First-principles data

At the r2SCAN with HSE06 band edges level, Li on Be's site in Be2SnSiAs4 (I-4) (site 2c at 0 0.5 0.25, in the growth that favours it most) shows a formation energy (charge 0, Fermi level at VBM) of 0.97 eV and a formation energy (charge -1, Fermi level at VBM) of 1.00 eV.
At the r²SCAN level, tetragonal Ta₄Ru₅In (P4/mmm, tetragonal) shows a real part of the dielectric function at 633 nm of 15 and an imaginary dielectric function ε_2(633 nm) of 19.
According to GGA-PBEsol, a substitutional Sb impurity at the Se site (SbSe) (4-fold site) in monoclinic CaY₂Se₄ (P2/m, monoclinic) (1 in every 16 substituted) (remark: doubtful) has a cell spin magnetic moment of 0.164 μB and a largest single-site spin moment (m_max) of 0.059 μB.
According to r²SCAN, triclinic Sr₃AlWN₅ (P1, triclinic) has a density ρ of 5.54 g/cc, an energy above the convex hull of competing phases of 122 meV/atom and a cohesive energy of the solid of 5.24 eV per atom.
According to r²SCAN, tetragonal Nb₂RuPd (P4/mmm, tetragonal) has a ρλ along the worst axis of 19.8 ×10⁻¹⁶ Ω m².
According to HSE, monoclinic Cu₂In₂Te₃S (C2, monoclinic) (+1.6% [001] uniaxial strain) has a calculated smallest direct gap of 1.018 eV, a strain energy of 0.758 meV/atom and a σ_uniaxial (tensile > 0) of 0.622 GPa.
At the HSE06 with spin–orbit coupling level, hole carriers in langasite-type La₃Ga₅SnO₁₄ shows a thermoelectric power at 600 K and a carrier density of 1e+18 cm⁻³ of 807 uV/K, a thermoelectric power at 600 K and a carrier density of 1e+19 cm⁻³ of 609 uV/K, a thermoelectric power at 600 K and a carrier density of 1e+20 cm⁻³ of 411 uV/K and a thermoelectric power at 600 K and a carrier density of 1e+21 cm⁻³ of 216 uV/K.
According to r²SCAN, orthorhombic CuMnSbS₄ (Imma, orthorhombic) has a Sb 5p orbital occupancy per atom of 2.4, a S 3p orbital occupancy per atom of 4.7 and a S 3p-band center vs. E_F (occupied states) of -3.73 eV.
At the r²SCAN level, B2 titanium nickelide (Pm3̄m, cubic) shows a reflectance trough wavelength of 650 nm and a reflectivity at the dip wavelength of 24 %.
At the HSE level, monoclinic C₆H₄HgN₄S₂ (C2/c, monoclinic) shows a calculated E_g (direct) of 3.49 eV, a calculated SOC-corrected band gap of 3.46 eV and a calculated smallest direct gap including spin–orbit coupling (SOC) of 3.46 eV.
According to GGA-PBEsol, CdInAsS (R3m) has a min. optical phonon freq. at Γ (imag. as negative) of 40.50 1/cm.
At the GGA-PBEsol level, trigonal BaSr₂NiSi₂O₈ (P3̄m1, trigonal) shows a min. optical phonon freq. at Γ (imag. as negative) of 21.57 1/cm.
According to r2SCAN+SOC, tetragonal Ti₅Mo (P4/mmm, tetragonal) has an electronic DOS in a window of about ±0.2 eV centered on the Fermi energy of 1.778 states/eV per atom.
According to r²SCAN, the (105) surface of Fe4CoSiB2 (I4/mcm) has a surface formation energy of 2.42 J m⁻².
According to r²SCAN, the (001) face of tetragonal WIr₈Hg (I4/mmm, tetragonal) has a surface formation energy of 1.09 J m⁻².
According to r²SCAN, orthorhombic Tb₂SnS₅ (Pbam, orthorhombic) (temp. 600 K) has a phononic part of the thermal conductivity for heat flow along the crystallographic a axis of 1.4 W/m-K, a LTC along the b-axis of 1.8 W/m-K and a lattice thermal conductivity κ_l in the c direction of 2.4 W/m-K.
At the r²SCAN level, the Sb–ZnSe(110) interface shows an interfacial energy σ of 0.627 J m⁻².
According to r²SCAN, TiRhPdAl (I-4m2) has a V_zz(Ti) of -0.02 ×10²¹ V/m², a V_zz(Rh) of -3.94 ×10²¹ V/m², a η of the EFG at Rh of 0.00, a V_zz(Pd) of -1.61 ×10²¹ V/m², a η of the EFG at Pd of 0.00 and a magnitude of e²qQ/h at the Pd site of 25.7 MHz.
According to r2SCAN+rVV10 with HSE06 band edges, Sn on As's site in K2AgAs3Se6 (P21/c) (site 4e at 0.39 0.17 0.51, in the growth that favours it most) has a formation energy (charge +1, Fermi level at VBM) of 0.60 eV, a formation energy (charge 0, Fermi level at VBM) of 0.93 eV and a formation energy (charge -1, Fermi level at VBM) of 1.63 eV.
According to r²SCAN, rhombohedral KTl₆In₇S₁₄ (R3̄, rhombohedral) (temperature: 300) has a lattice thermal conductivity along the c axis at 300 K (BTE, r2SCAN) of 0.61 W/m-K.
At the r2SCAN's bands fitted to HSE06's (with spin-orbit coupling) level, pyrite-type magnesium ditelluride (Pa3̄, cubic) (temperature: 600, bands: hse06, carriers: holes, doping: 19) shows an E_CBM − E_VBM of the bands used (HSE06+SOC) of 1.73 eV.
According to r2SCAN with spin–orbit coupling, V3Fe2N (P4132) has a spin-only magnetisation of 0.83 T.
At the r2SCAN+rVV10 with HSE06 band edges level, a W(110) coating on trigonal boria-type B₂O₃(011̄1) shows an n-type SBH of 3.25 eV.
At the r²SCAN level, monoclinic ZrTeO₅ (C2/c, monoclinic) shows an O 2p orbital occupancy per atom of 5.0 and an occupied O 2p band centre relative to the VBM of -2.87 eV.